Computed values

compound & space group & functional & magnetic moment [μB/formula unit] \\
\hline
tetragonal GaNb2Ti2 & I4/mmm, #139 & r2SCAN & 1.81 \\
orthorhombic Pt3RuCe4 & Pmm2, #25 & r2SCAN & 2.99 \\